Computed values

formula, space group, functional, result
TiBaO3, "R-3, rhombohedral", LDA, volume of the unit cell (hexagonal axes) 410.4 Å³; number of atoms in the cell 30; volume per atom 13.68 Å³
rock-salt TaC, Fm-3m, PBEsol, volume of the unit cell (Z = 4) 87.55 Å³; volume per atom 10.94 Å³
KSr2NClF, P3m1, r2SCAN, volume of the unit cell 130.6 Å³; number of formula units Z 1
Zr3N2, "R-3m, rhombohedral", HSE06, "volume of the unit cell (hexagonal axes, 15 atoms) 215.5 Å³"
Co3KCs2Se6, "C2/m, monoclinic", r2SCAN, volume of the unit cell (Z = 2) 552.9 Å³; volume per atom 23.04 Å³
rock-salt LaP, -, revTPSS, volume of the unit cell 219.8 Å³; number of formula units Z 4; volume per atom 27.48 Å³
HgCdSTe, "Cm, monoclinic", PBE, volume of the unit cell 253.8 Å³; number of atoms in the cell 8; volume per atom 31.73 Å³
CuZr4Sc, "P4/mmm, tetragonal", PET-MAD-S 1.6 (machine-learned potential), volume of the unit cell (6 atoms) 130.1 Å³
TlCdK, "Imma, orthorhombic", r2SCAN, volume of the unit cell 375.7 Å³; number of formula units Z 4
PbRuO3, Pm-3m, r2SCAN, volume of the unit cell 62.22 Å³; number of formula units Z 1; volume per atom 12.44 Å³
TaCl4, "C2/m, monoclinic", HSE06, volume of the unit cell (20 atoms) 624.4 Å³
GaTl2Zr, "I4/mmm, tetragonal", PET-OMat-S (machine-learned potential), volume of the unit cell 179.4 Å³; number of formula units Z 2; volume per atom 22.42 Å³
Rb2KNaCa4I12, C2/m, r2SCAN+rVV10, volume of the unit cell (80 atoms) 3572 Å³
Ga3RhLa3Ge2, "P-62m, hexagonal", r2SCAN, volume of the unit cell 202.5 Å³; number of formula units Z 1; volume per atom 22.50 Å³
Au2IrWSe6, P63/mcm, r2SCAN+rVV10, volume of the unit cell (Z = 2) 459.4 Å³
zinc-blende BP, "F-43m, cubic", PBEsol, volume of the unit cell 92.38 Å³; number of formula units Z 4
RuIr2TaSi2, "I4mm, tetragonal", r2SCAN, volume of the unit cell 328.2 Å³; number of formula units Z 4
VRa2Se4, "P21/m, monoclinic", r2SCAN+rVV10, volume of the unit cell 443.4 Å³; number of formula units Z 2
BeP2O6, "C2/c, monoclinic", r2SCAN+rVV10, volume of the unit cell 1675 Å³; number of formula units Z 12
Pr3Ni4Ge4, Immm, r2SCAN, volume of the unit cell (Z = 2) 414.0 Å³; volume per atom 18.82 Å³
Re4Nb, "I4/mmm, tetragonal", PBEsol, volume of the unit cell 151.5 Å³; number of formula units Z 2; volume per atom 15.15 Å³
Al6CuIr, "P-6m2, hexagonal", revTPSS, volume of the unit cell 121.7 Å³; number of formula units Z 1
GaRhSr, "P4/nmm, tetragonal", MS-B86bl, volume of the unit cell 147.7 Å³; number of atoms in the cell 6
Na2O2, "P-62m, hexagonal", r2SCAN, volume of the unit cell (12 atoms) 144.5 Å³